Calculated properties

Task: estimate the r2SCAN+rVV10 result for triclinic C13H12HgN8 (P-1, no. 2).
Answer: average electron effective mass 8.50 m_0

Task: estimate the HSE result for tetragonal RuCrO4 (I41md, no. 109).
Answer: largest magnitude of the magnetisation integrated over one Cr-centred atomic sphere 2.32 Bohr magnetons, largest magnitude of the magnetisation integrated over one Ru-centred atomic sphere 1.47 Bohr magnetons and largest magnitude of the magnetisation integrated over one O-centred atomic sphere 0.23 Bohr magnetons

Q: What does r2SCAN+rVV10 give for rhombohedral In4Pt3Pd (R3, no. 146)?
A: The enthalpy of formation is -0.56 eV per atom.

Q: What does r2SCAN+SOC give for electron carriers in orthorhombic C6H12Cl2GeSe2 (Cmc21, no. 36)?
A: The (S²σ/τ)_max at T = 300 K is 12 ×10¹⁰ W/(m K² s), the (S²σ/τ)_max at T = 600 K is 22 ×10¹⁰ W/(m K² s) and the (S²σ/τ)_max at T = 900 K is 28 ×10¹⁰ W/(m K² s).

Q: What does r2SCAN+rVV10 with HSE06 band edges give for P63mc PbI2(0001) [4H polytype] on R-3c Al2O3(01-12), fit 2?
A: The E_v(PbI2) - E_v(Al2O3) is 1.65 eV and the E_c(PbI2) - E_c(Al2O3) is -4.34 eV.

Task: estimate the r²SCAN result for LiNbF6 (R-3).
Answer: high-frequency dielectric constant 2.20, vibrational part of the static dielectric constant 4.29, refractive index n 1.48, birefringence magnitude 0.002, normal-incidence reflectivity from ε_∞ 0.038 and optical polarizability 7.27 Å³ per formula unit

Q: What does r2SCAN+rVV10 give for the triclinic Pb2Se5 (100) surface (P1, no. 1) (top layer 2 Se, then Se)?
A: The work function φ is 5.47 eV.

Q: What does r2SCAN+SOC give for electrons in LuSF (R-3m)?
A: The absolute Seebeck coefficient S(T = 600 K) at doping level N = 1e+18 cm⁻³ is -626 μV/K, the absolute Seebeck coefficient S(T = 600 K) at doping level N = 1e+19 cm⁻³ is -428 μV/K, the absolute Seebeck coefficient S(T = 600 K) at doping level N = 1e+20 cm⁻³ is -236 μV/K and the absolute Seebeck coefficient S(T = 600 K) at doping level N = 1e+21 cm⁻³ is -83 μV/K.

Task: estimate the GGA-PBEsol result for hexagonal Sc3Si5 (P-62m, no. 189).
Answer: lowest optical-branch frequency at the BZ center (negative for an imaginary mode) 134.2 cm⁻¹, phonon contribution to the basal-plane electrical resistivity at 300 K 33.03 uOhm cm, ρ_c (phonon-limited, 300 K) 38.88 uOhm cm, λ_e-ph 0.386 and mean free path l_e of conduction electrons at 300 K 6.190 nm

Q: What does r²SCAN give for orthorhombic SnNi2Er6 (Immm, no. 71)?
A: The minimum Ni–Ni interatomic distance is 2.51 Å, the shortest Er–Ni distance is 2.67 Å and the shortest Er–Sn distance is 3.03 Å.

Q: What does r2SCAN+U shifted to the HSE06 gap give for monoclinic Co2Tl2KF7 (C2, no. 5)?
A: The direct absorption edge (α = 1 μm⁻¹) is 4.53 eV, the calculated optical absorption onset relative to E_g is 0.29 eV, the direct absorption edge (α = 10 μm⁻¹) is 5.13 eV, the α_direct at λ = 589 nm is 0.00 per μm and the theoretical maximum power conversion efficiency of a 0.5 μm thick solar cell from direct absorption is 0.0 %.

Task: estimate the HSE result for substitutional Al on the Si site at the Ti(0001)/4H-SiC(0001) interface (sheet concentration of 3.05×10¹⁴ atoms/cm²) (remark: a lone dopant may differ; an idealized interface; the same calculation in r2SCAN failed its lab check on Si and Ge).
Answer: electron barrier change due to interface doping, Φ_Bn(doped) − Φ_Bn(clean) 1.29 eV